First-principles data

When BeCN₂(110) surface in I-42d (film thickness 10.9 Å) is calculated with DFT-LDA, the calculated bandgap is 4.27 eV.
We ran r2SCAN meta-GGA on RhAgTlF₆ in P312 and found that its electric field gradient V_zz at Tl is -1.25 ×10²¹ V/m², its EFG asymmetry parameter η at the Tl site is 0.57, its electric field gradient V_zz at Ag is 2.91 ×10²¹ V/m², its EFG asymmetry parameter η at the Ag site is 0.59, its electric field gradient V_zz at Rh is -19.1 ×10²¹ V/m² and its EFG asymmetry parameter η at the Rh site is 0.03.
When MnKBr₃ in Pnma (at T = 300 K) is calculated with r2SCAN+U+rVV10, the κ_L is 0.88 W m⁻¹ K⁻¹, the isotopically pure lattice thermal conductivity is 0.88 W m⁻¹ K⁻¹, the lattice thermal conductivity including grain-boundary scattering (100 nm grains) is 0.78 W m⁻¹ K⁻¹, the lattice component of thermal diffusivity is 0.61 mm²/s, the volumetric heat capacity at constant volume is 1.44 MJ/(m³ K) and the C_v-weighted anharmonic phonon linewidth as % of frequency is 4.7.
When NaBiC₂O₆ in Pmc2₁ is calculated with HSE06 with spin-orbit coupling, the HSE06+SOC band gap is 4.43 eV, the valence-band-edge spin splitting calculated with HSE06 is 1 meV, the HSE06 k-linear spin-splitting coefficient at the VBM is 0.08 eV Å, the proportion of Rashba-type spin texture at the VB edge calculated with HSE06 is 58 %, the single-axis spin fraction at the valence band edge in HSE06 is 99 % and the overall proportion of VBM spin polarization along one axis from HSE06 is 99 %.
When Se2S in C2 (at 300 K) is calculated with r2SCAN+rVV10, the median v_g of heat-carrying phonons along the direction of lowest κ is 1.0 km s⁻¹ and the median lifetime of phonons carrying heat along the worst-conducting direction is 5.1 ps.
We ran HSE06 with spin–orbit coupling on electron carriers in ordered CuIn₀.₅Al₀.₅S₂ in I-4 and found that its absolute Seebeck coefficient S(T = 300 K) at doping level N = 1e+18 cm⁻³ is -300 μV/K, its absolute Seebeck coefficient S(T = 300 K) at doping level N = 1e+19 cm⁻³ is -127 μV/K and its absolute Seebeck coefficient S(T = 300 K) at doping level N = 1e+20 cm⁻³ is -34 μV/K.
We ran r2SCAN meta-GGA on AlHg₂LiS₄ in I-4 and found that its volume is 22.5 Å3/atom.
We ran r2SCAN meta-GGA on Hf2CuIn in P4/mmm and found that its interband ε_2 at 3 eV is 13 and its interband ε_2 at 5 eV is 8.9.
We ran HSE06 hybrid DFT on the (O_P–Va_P) defect complex in zinc-blende InP (remark: the host may rearrange around O_P–v_P(0)) and found that its spin magnetic moment in the 0 charge state is 0 μB.
When ordered Hg₀.₅Cd₀.₂₅Zn₀.₂₅S in I-42m is calculated with r2SCAN+rVV10, the volume is 23.7 Å3/atom.
When I4/mcm Zr2Ni(110) on C2/m Ga4GeO8(20-1) is calculated with r2SCAN+rVV10, the closest atomic contact across the interface is 2.23 Å and the interface dipole barrier is -2.83 eV.
When BaAsSe₃ in P2₁/c is calculated with r2SCAN+rVV10, the electron effective mass m* is 2.50 m₀.
When Tc₃Li₆N₆HF₂ in P6₃/mcm is calculated with HSE06 hybrid DFT, the calculated bandgap is 1.37 eV.
When SnTe in R3m (at T = 300 K) is calculated with r2SCAN+rVV10 (remark: These force constants put the top of the spectrum at 143 cm⁻¹, where frozen waves give 133, so the fit is doubtful), the cubic force at classical thermal amplitudes (% of harmonic) is 27, the Γ_4ph as a percentage of Γ_total for heat-carrying phonons is 26 and the coherences' conductivity κ_C as a percentage of total lattice thermal conductivity is 3.
When GaRh₇ in Fm-3m (+2.4% axial strain in the [001] direction) is calculated with r2SCAN+rVV10+SOC, the density of electronic states g(E) within roughly 0.2 eV on either side of the Fermi level is 1.010 states/eV per atom, the strain energy E_s is 6.631 meV atom⁻¹ and the uniaxial stress σ (positive in tension) is 6.288 GPa.
We ran r2SCAN meta-GGA on BaCaAg4 in P6/mmm and found that its magnitude of e²qQ/h at the Ca site is 1.39 MHz, its frequency of the uppermost Ca NQR line is 0.297 MHz, its electric field gradient V_zz at Ag is 6.11 ×10²¹ V/m² and its EFG asymmetry parameter η at the Ag site is 0.00.